DFT results

r2SCAN+rVV10 run on Gd4OsCl4 (C2/c, #15) finished: distance to the convex hull = 0.0 meV atom⁻¹, energy of cohesion = 5.19 eV per atom, theoretical density = 6.62 g/cc, DFT+SOC formation energy = -1.739 eV per atom
DFT (r2SCAN) run on RbAsF6 (R-3m) finished: distance to the convex hull = 14 meV atom⁻¹, energy of cohesion = 3.75 eV per atom, theoretical density = 3.60 g/cc
r2SCAN+rVV10 run on Ba6SnN2 (C2/c, #15) finished: distance to the convex hull = 72 meV atom⁻¹, energy of cohesion = 3.57 eV per atom, theoretical density = 4.86 g/cc, DFT+SOC formation energy = -0.633 eV per atom
r2SCAN+rVV10 run on C30H24CuN6O10S2 (P-1, #2) finished: distance to the convex hull = 315 meV atom⁻¹, energy of cohesion = 5.05 eV per atom, theoretical density = 1.68 g/cc
r2SCAN+U run on LiNiPdO4 (Imma) finished: distance to the convex hull = 0.0 meV atom⁻¹, theoretical density = 5.46 g/cc
DFT (r2SCAN) run on Ba2Ca3Au2 (C2/m, #12) finished: distance to the convex hull = 36 meV atom⁻¹, energy of cohesion = 2.96 eV per atom, theoretical density = 5.06 g/cc, DFT+SOC formation energy = -0.515 eV per atom
r2SCAN+U run on Sr2ErCu2GaO7 (Ima2, #46) (remark: 4f levels left out) finished: distance to the convex hull = 2 meV atom⁻¹, theoretical density = 6.47 g/cc, total mag. moment w/o 4f contribution = 0.00 μB per formula unit
DFT (r2SCAN) run on LiBaPuO3 (P2_1/m, #11) finished: distance to the convex hull = 15 meV atom⁻¹, energy of cohesion = 5.40 eV per atom, theoretical density = 7.51 g/cc, DFT+SOC formation energy = -2.830 eV per atom
DFT (r2SCAN) run on Pb2PdF6 (Cmce, #64) finished: distance to the convex hull = 0.0 meV atom⁻¹, energy of cohesion = 3.85 eV per atom, theoretical density = 7.21 g/cc, DFT+SOC formation energy = -2.099 eV per atom
r2SCAN+rVV10 run on LiPF (P-3m1, #164) finished: distance to the convex hull = 93 meV atom⁻¹, energy of cohesion = 4.06 eV per atom, theoretical density = 2.28 g/cc
DFT (r2SCAN) run on BaYZn3GaO7 (P6_3mc, #186) finished: distance to the convex hull = 0.0 meV atom⁻¹, energy of cohesion = 4.97 eV per atom, theoretical density = 5.60 g/cc
DFT (r2SCAN) run on TiNiIrAl (F-43m, #216) finished: distance to the convex hull = 0.0 meV atom⁻¹, energy of cohesion = 5.89 eV per atom, theoretical density = 10.01 g/cc, DFT+SOC formation energy = -0.868 eV per atom
DFT (r2SCAN) run on Ba2Ag(BO3)2 (C2/m) finished: distance to the convex hull = 0.0 meV atom⁻¹, energy of cohesion = 5.79 eV per atom, theoretical density = 5.27 g/cc
r2SCAN+rVV10 run on In3IBr2 (I4/mmm) finished: distance to the convex hull = 82 meV atom⁻¹, energy of cohesion = 2.65 eV per atom, theoretical density = 4.71 g/cc, DFT+SOC formation energy = -0.575 eV per atom
r2SCAN+rVV10 run on KGeTe3 (P-1, #2) finished: distance to the convex hull = 15 meV atom⁻¹, energy of cohesion = 2.97 eV per atom, theoretical density = 4.63 g/cc, DFT+SOC formation energy = -0.464 eV per atom
r2SCAN+U run on Sr3CaV4O12 (Cm, #8) finished: distance to the convex hull = 29 meV atom⁻¹, theoretical density = 5.13 g/cc
r2SCAN+U run on RbEuMnO3 (Cmcm, #63) finished: distance to the convex hull = 95 meV atom⁻¹, theoretical density = 5.09 g/cc
r2SCAN+U run on monoclinic UMo5O16 finished: distance to the convex hull = 0.0 meV atom⁻¹, theoretical density = 5.51 g/cc
r2SCAN+rVV10 run on ThI2Br2 (C2/m, #12) finished: distance to the convex hull = 42 meV atom⁻¹, energy of cohesion = 4.09 eV per atom, theoretical density = 5.42 g/cc, DFT+SOC formation energy = -1.638 eV per atom
r2SCAN+rVV10 run on Rb3CuSe2 (R-3c) finished: distance to the convex hull = 0.0 meV atom⁻¹, energy of cohesion = 3.04 eV per atom, theoretical density = 3.56 g/cc
r2SCAN+rVV10 run on C16H12FIO2S (P-1, #2) finished: distance to the convex hull = 249 meV atom⁻¹, energy of cohesion = 5.05 eV per atom, theoretical density = 1.89 g/cc, DFT+SOC formation energy = -0.125 eV per atom
r2SCAN+rVV10 run on C3H7N2O4PS (P21/c) finished: distance to the convex hull = 124 meV atom⁻¹, energy of cohesion = 4.51 eV per atom, theoretical density = 1.73 g/cc
r2SCAN+rVV10 run on C13H14AgClN2O4S2 (P-1, #2) finished: distance to the convex hull = 455 meV atom⁻¹, energy of cohesion = 4.49 eV per atom, theoretical density = 2.02 g/cc
r2SCAN+U run on NiSnO3 (R3c, #161) finished: distance to the convex hull = 22 meV atom⁻¹, theoretical density = 6.79 g/cc, DFT+SOC formation energy = -1.647 eV per atom